Computed values

Tl2SnTe5 [I4/mcm]; r2SCAN+rVV10; density 7.25 g/cm³; energy above competing phases -1 meV/atom; cohesive energy 2.82 eV/atom; vs experimental value: density = 7.4 g/cm³ (tetragonal, X-ray density, calculated from lattice parameters)
ZnRh2O5 [Pmn21]; DFT (r2SCAN); density 6.83 g/cm³; energy above competing phases 29 meV/atom; cohesive energy 4.42 eV/atom; states at Fermi level 0.29 per eV per atom
Cu4Nb [#194]; DFT (r2SCAN); density 8.76 g/cm³; energy above competing phases 211 meV/atom; cohesive energy 4.20 eV/atom; states at Fermi level 0.55 per eV per atom
Ge2WO5 [#5]; DFT (r2SCAN); density 5.25 g/cm³; energy above competing phases 132 meV/atom; cohesive energy 5.46 eV/atom